Co (Fm-3m) / GGA-PBE / volume of the unit cell: 43.90 Å³ / number of atoms in the cell: 4
CuSbS3 (C2/m) / HSE06 hybrid DFT / volume of the unit cell (Z = 4): 533.1 Å³
In2O3 (C2/m) / PET-OMat-S (machine-learned potential) / volume of the unit cell: 275.8 Å³ / number of atoms in the cell: 20
La3AuAl3Si2 (P-62m) / DFT-LDA / volume of the unit cell: 193.0 Å³ / number of formula units Z: 1
Zr6ZnGa (Pm-3) / r2SCAN meta-GGA / volume of the unit cell (8 atoms): 165.8 Å³
NaTiSi2O6 (C2/c) / r2SCAN+U / volume of the unit cell: 441.6 Å³ / number of atoms in the cell: 40
LaGaTe3 (P-1) / r2SCAN+rVV10 / volume of the unit cell (Z = 2): 349.8 Å³
β-PbO (Pbcm) / r2SCAN+rVV10 / volume of the unit cell (8 atoms): 153.8 Å³
CsRbLa2O4 (P-6m2) / TM / volume of the unit cell: 161.8 Å³ / number of formula units Z: 1
RbCsO6 (Cmmm) / GGA-PBEsol / volume of the unit cell: 309.7 Å³ / number of formula units Z: 2
Y6CmO12 (R-3) / r2SCAN meta-GGA / volume of the unit cell (hexagonal axes): 796.9 Å³ / number of atoms in the cell: 57
Pb3Si5C4 (P3m1) / GGA-PBEsol / volume of the unit cell (12 atoms): 203.6 Å³ / volume per atom: 16.97 Å³
C15 ZrCo2 (Fd-3m) / HSE12 / volume of the unit cell (24 atoms): 316.4 Å³ / volume per atom: 13.18 Å³
SrIr2In2 (I4/mmm) / r2SCAN meta-GGA / volume of the unit cell: 224.7 Å³ / number of atoms in the cell: 10
Cu2ZnGeTe3Se (P1) / SevenNet-l3i5 (machine-learned potential) / volume of the unit cell: 212.0 Å³ / number of formula units Z: 1
Li2ZnGeO4 (Pmn21) / GGA-PBEsol / volume of the unit cell (16 atoms): 171.7 Å³